{"formula": "barium strontium oxide BaSr4O5", "sg": "C2/m, monoclinic", "xc": "r²SCAN", "volume of the unit cell [Å³]": 359.7, "number of formula units Z": 2}
{"formula": "lithium tin silicide Li9Sn2Si", "sg": "Pm, monoclinic", "xc": "r²SCAN", "cell volume V (Z = 1) [Å³]": 201.8}
{"formula": "CsCl-type ScPt", "xc": "GGA-PBE", "unit cell volume (Z = 1) [Å³]": 36.06}
{"formula": "AgAu4PdSn2 intermetallic", "sg": "Pmm2, orthorhombic", "xc": "r²SCAN", "volume of the unit cell [Å³]": 149.2, "number of atoms in the cell": 8, "volume per atom [Å³]": 18.65}
{"formula": "A-type Pr2O3", "sg": "P-3m1", "xc": "LAK", "unit cell volume (Z = 1) [Å³]": 82.10, "volume per atom [Å³]": 16.42}
{"formula": "strontium palladium platinum hydride Sr2PdPtH8", "sg": "C2/m, monoclinic", "xc": "PET-MAD-S 1.6 (machine-learned potential)", "unit-cell volume (24 atoms) [Å³]": 293.9}
{"formula": "Ba2LaAu intermetallic", "sg": "P4/mmm, tetragonal", "xc": "HSE", "unit-cell volume (4 atoms) [Å³]": 166.1}
{"formula": "sodium ruthenium oxide NaRuO3", "sg": "R-3m, rhombohedral", "xc": "MACE-MPA-0 (machine-learned potential)", "cell volume (hexagonal axes) [Å³]": 411.1, "number of formula units Z": 6}